Simulation summary

1. Cr2NbSi (space group Ama2, No. 40), using the Ta2NbSi cell parameters: HISS net magnetization 1.33 μB/atom
2. BaSe7Sr2Th (space group Imm2, No. 44): r2SCAN+rVV10 average Bader charge of Ba 1.40 e, average Bader charge of Sr 1.54 e, average Bader charge of Th 2.23 e, average Bader charge of Se -0.96 e
3. F6Fe3O6Sb4 (space group R3m, No. 160): hybrid DFT (HSE06) maximum absolute local magnetic moment on Fe (atomic-sphere integration) 3.49 Bohr magnetons
4. Ni2PdSc3 (space group P4/mmm, No. 123): r2SCAN+rVV10 D(E) averaged from about 0.2 eV below to about 0.2 eV above E_F 0.577 states/eV per atom
5. BaRh2Zn (space group R3m, No. 160), (11-20) facet, 10.9 Å thick layer: DFT (r2SCAN) calculated band-gap energy 0.00 eV
6. VGeAs (space group P4/nmm): DFT (r2SCAN) product of resistivity and electron mean free path along the least favourable axis 57.5 ×10⁻¹⁶ Ω m²
7. LaPt2Sr (space group P4/mmm, No. 123): DFT (r2SCAN) reflectance at 450 nm 48 %, reflectance at 550 nm 49 %, reflectance at 633 nm 49 %, reflectance at 650 nm 48 %
8. Tb5Ni2Sb (space group I4/mcm): r2SCAN+rVV10 shear modulus μ 25 GPa, modulus of elasticity in tension 67 GPa
9. Ge2LaPtZn (space group I-4m2, No. 119): DFT (r2SCAN) volume per atom 19.3 Å^3/atom
10. ScRh3Al2 (space group P-3m1): DFT (r2SCAN) volume per atom 14.2 Å^3/atom
11. AsGeNiZr (space group P4/nmm, No. 129), at a pressure of 2 GPa: DFT (r2SCAN) calculated band-gap energy 0.00 eV
12. Fe3Te4 (space group R-3): DFT (r2SCAN) product of resistivity and electron mean free path along the least favourable axis 37.9 ×10⁻¹⁶ Ω m², spin polarization P of the electric current 75 %